trigonal Sn3Ge4C (P3m1, trigonal); DFT-r2SCAN; unit cell volume (Z = 1): 192.0 Å³; volume per atom: 24.00 Å³
LiGaAs (P-3m1); DFT-r2SCAN; cell volume: 116.5 Å³; number of atoms in the cell: 6
B2 MgAg; optB88-vdW; volume of the conventional unit cell: 36.48 Å³; number of formula units Z: 1; volume per atom: 18.24 Å³
rhombohedral Cd4PbS5 (R3m, rhombohedral); DFT-r2SCAN; volume of the conventional unit cell (hexagonal axes): 813.5 Å³; number of formula units Z: 3
hexagonal AlO2H (P6_3/mmc, hexagonal); DFT-r2SCAN; unit-cell volume: 121.9 Å³; number of atoms in the cell: 16
monoclinic Mn2FeI6 (C2/m, monoclinic); r²SCAN+U+rVV10; cell volume V (Z = 2): 601.4 Å³; volume per atom: 33.41 Å³
tetragonal SrCaZr2O6 (I-42m, tetragonal); DFT-PBEsol; cell volume: 267.1 Å³; number of atoms in the cell: 20
orthorhombic Pb2Sn4BeCdTe8 (Fmmm, orthorhombic); SOGGA; unit cell volume: 1855 Å³; number of atoms in the cell: 64
trigonal CsNaAc2O4 (P3m1, trigonal); DFT-PBEsol; unit cell volume: 472.8 Å³; number of formula units Z: 3; volume per atom: 19.70 Å³
monoclinic In8Sb5As3 (Pm, monoclinic); DFT-PBE; unit cell volume: 540.7 Å³; number of formula units Z: 1
orthorhombic Sc2TaNbO8 (Immm, orthorhombic); DFT-PBEsol; volume of the unit cell: 282.4 Å³; number of formula units Z: 2; volume per atom: 11.77 Å³
Tl15Sr16AuBr32Cl16 (P2); DFT-r2SCAN; unit-cell volume: 2742 Å³; number of atoms in the cell: 80
hexagonal titanium dioxide (P6_222, hexagonal); rigid-ion Morse (force field); unit cell volume (9 atoms): 172.7 Å³
orthorhombic KEr4Ge4 (Pnma, orthorhombic); DFT-r2SCAN; unit-cell volume: 856.8 Å³; number of atoms in the cell: 36; volume per atom: 23.80 Å³
rhombohedral Al28BC21 (R3, rhombohedral); DFT-r2SCAN; unit cell volume (hexagonal axes): 1688 Å³; number of atoms in the cell: 150
monoclinic NaZn(BH4)3 (P2_1/c, monoclinic); DFT-r2SCAN; volume of the unit cell: 647.4 Å³; number of formula units Z: 4; volume per atom: 9.520 Å³
trigonal SbGaAl2N4 (P3m1, trigonal); PET-OMat-S (machine-learned potential); unit cell volume (Z = 1): 102.2 Å³
orthorhombic K2Ta2P3Cl3 (Amm2, orthorhombic); DFT-PBE; cell volume V: 465.7 Å³; number of atoms in the cell: 20; volume per atom: 23.28 Å³
SrY2Al9 (R-3m); DFT (LDA); conventional cell volume (hexagonal axes): 700.6 Å³; number of formula units Z: 3
Y4PdAl (F-43m); DFT-r2SCAN; conventional cell volume (96 atoms): 2529 Å³; volume per atom: 26.34 Å³
tetragonal Cu2FeGaTe4 (P-4m2, tetragonal); r²SCAN+rVV10; unit cell volume (Z = 1): 211.1 Å³
tetragonal TiWGeSi3 (P4mm, tetragonal); DFT-PBEsol; unit cell volume: 83.91 Å³; number of formula units Z: 1; volume per atom: 13.99 Å³
Ba2Y(BO3)2Cl (P21/m); DFT-r2SCAN; conventional cell volume: 384.2 Å³; number of atoms in the cell: 24
cubic Ru7Al (Fm-3m, cubic); PET-OMat-S (machine-learned potential); volume of the unit cell: 444.8 Å³; number of formula units Z: 4